DFT results

Formula & Symmetry & Theory & Result \\
\hline
BaAuTeF & P4/nmm, no. 129 & PBE+D3(BJ) & volume of the conventional unit cell 191.8 Å³; number of atoms in the cell 8 \\
LiMn2NSe & P4/mmm & r2SCAN & volume of the conventional unit cell (Z = 1) 69.35 Å³; volume per atom 13.87 Å³ \\
Ni3Cu3Te & C2/m & r2SCAN & volume of the unit cell (56 atoms) 779.5 Å³; volume per atom 13.92 Å³ \\
Ba$_{4}$Ru$_{3}$O$_{10}$ & Cmce, no. 64 & BEEF-vdW & unit cell volume 1041 Å³; number of formula units Z 4; volume per atom 15.31 Å³ \\
Ba$_{2}$Ta$_{2}$O$_{7}$ & Cmcm, no. 63 & HSE06 & conventional cell volume (44 atoms) 653.4 Å³ \\
Ge3Sn3N8 & P-6 & PBEsol & unit cell volume 199.1 Å³; number of formula units Z 1; volume per atom 14.22 Å³ \\
PtCu & P$\bar{6}$m2, no. 187 & PBEsol+SOC & conventional cell volume 26.89 Å³; number of formula units Z 1; volume per atom 13.45 Å³ \\
Be4B & P4/nmm & r2SCAN & cell volume (Z = 2) 78.50 Å³ \\
Li$_{3}$Ba$_{2}$CdBi$_{4}$ & P$\bar{4}$m2, no. 115 & r2SCAN+rVV10 & cell volume V (Z = 1) 285.0 Å³; volume per atom 28.50 Å³ \\
Sr$_{2}$MnO$_{3}$ & Immm, no. 71 & r2SCAN & unit cell volume 176.5 Å³; number of formula units Z 2 \\
La$_{2}$Li$_{3}$AlPb$_{4}$ & P$\bar{4}$m2, no. 115 & PET-OMat-S (machine-learned potential) & volume of the unit cell (10 atoms) 249.1 Å³; volume per atom 24.91 Å³ \\
SnGe3 & P3m1 & LDA & volume of the conventional unit cell 199.4 Å³; number of atoms in the cell 8; volume per atom 24.93 Å³ \\
Nb$_{4}$As$_{3}$Se & P$\bar{6}$m2, no. 187 & r2SCAN & unit cell volume (Z = 1) 141.2 Å³ \\
Cs4Cu3AuTe14Se2 & P1, triclinic & r2SCAN+rVV10 & conventional cell volume 823.9 Å³; number of atoms in the cell 24 \\
CoPtSi2 & Pmc21 & HSE06 & unit cell volume 104.0 Å³; number of atoms in the cell 8 \\
Nb$_{3}$Ga$_{2}$ & P4/mbm, no. 127 & PET-OMat-S (machine-learned potential) & unit cell volume (10 atoms) 170.6 Å³; volume per atom 17.06 Å³ \\
TiPtGa & P6$_{3}$/mmc, no. 194 & optB86b-vdW & unit cell volume 91.14 Å³; number of atoms in the cell 6; volume per atom 15.19 Å³ \\
Hf2ZrMoO8 & P-42m & PBEsol & volume of the unit cell (12 atoms) 127.8 Å³ \\
LaBiHf$_{2}$O$_{7}$ & P4$_{3}$, no. 78 & r2SCAN & conventional cell volume 630.5 Å³; number of formula units Z 4 \\
U2Ni2In & P4/mbm & PET-OMat-S (machine-learned potential) & unit cell volume (10 atoms) 192.7 Å³ \\
cubic perovskite AlBiO$_{3}$ & - & PET-OMat-S (machine-learned potential) & unit-cell volume 54.41 Å³; number of atoms in the cell 5; volume per atom 10.88 Å³ \\
SrGa$_{2}$Te$_{4}$ & I422, no. 97 & r2SCAN+D3(BJ) & unit cell volume 455.8 Å³; number of atoms in the cell 14 \\
SnGeSi$_{2}$O$_{8}$ & Pm, no. 6 & PBEsol & unit-cell volume 111.4 Å³; number of formula units Z 1 \\
YScSb2 & R-3m & r2SCAN & conventional cell volume (hexagonal axes) 331.7 Å³; number of formula units Z 3; volume per atom 27.64 Å³ \\